Computed values

r2SCAN meta-GGA run on Hg2MoO4·H2O (space group P1) finished: cell volume V (Z = 1) = 172.0 Å³, volume per atom = 17.20 Å³
DFT (PBEsol) run on Sn3SiSe5O3 (space group C2) finished: cell volume V (Z = 2) = 560.2 Å³, volume per atom = 23.34 Å³
HSE06 hybrid DFT run on MgZn4Se2Te3 (space group R3m) finished: volume of the unit cell (hexagonal axes) = 821.7 Å³, number of formula units Z = 3
DFT (PBE) run on Sn2SiGeS8 (space group C2) finished: unit cell volume = 645.8 Å³, number of formula units Z = 2
r2SCAN meta-GGA run on CoNi3Al4 (space group P4/mmm) finished: unit cell volume (Z = 1) = 93.36 Å³
PBE+D3(BJ) run on zinc blende boron nitride finished: volume of the conventional unit cell = 47.39 Å³, number of formula units Z = 4
DFT (PBE) run on β1-trinickel silicide finished: unit cell volume = 43.07 Å³, number of atoms in the cell = 4, volume per atom = 10.77 Å³
r2SCAN+rVV10 run on ThTeSe2 (space group P21/m) finished: unit cell volume (Z = 2) = 246.2 Å³, volume per atom = 30.78 Å³
r2SCAN meta-GGA run on Li3Ta2S4Cl (space group R-3m) finished: cell volume (hexagonal axes) = 471.9 Å³, number of formula units Z = 3
WC run on InGa3Al2As2N4 (space group Cm) finished: cell volume = 361.3 Å³, number of atoms in the cell = 24
DFT (PBEsol) run on In4AsSb3 (space group Cm) finished: volume of the unit cell = 527.4 Å³, number of formula units Z = 2
r2SCAN meta-GGA run on AlB2P2As (space group P3m1) finished: cell volume V (Z = 1) = 90.34 Å³